Computed values

PtTe2 (P-3m1) / PBEsol with spin–orbit coupling / λe-ph: 0.35 / relative contribution of the three lowest phonon branches to λ: 47 % / superconducting Tc: 0.00 K / anisotropic Tc: 0.00 K / phonon-enhanced Sommerfeld coefficient: 4.4 mJ/(K² mol of formula units) / N_↑(EF) + N_↓(EF): 0.46 per eV per atom
tetragonal Ba1 Pd1 Rh1 Sn2 (P4/nmm, no. 129) / PBEsol with spin–orbit coupling / λe-ph: 0.35 / relative contribution of the three lowest phonon branches to λ: 28 % / superconducting Tc: 0.00 K / anisotropic Tc: 0.00 K / phonon-enhanced Sommerfeld coefficient: 7.4 mJ/(K² mol of formula units) / N_↑(EF) + N_↓(EF): 0.47 per eV per atom
Zr6CoAs2 (P-62m) / r2SCAN / λe-ph: 0.52 / relative contribution of the three lowest phonon branches to λ: 30 % / superconducting Tc: 1.5 K / anisotropic Tc: 1.6 K / superconducting transition temperature from the McMillan formula: 1.7 K / Allen-Dynes superconducting critical temperature: 1.7 K
monoclinic As2 La6 P3 Se1 (C2/m, no. 12) / r2SCAN / λe-ph: 0.17 / relative contribution of the three lowest phonon branches to λ: 4 % / superconducting Tc: 0.00 K / anisotropic Tc: 0.00 K / phonon-enhanced Sommerfeld coefficient: 7.0 mJ/(K² mol of formula units) / N_↑(EF) + N_↓(EF): 0.21 per eV per atom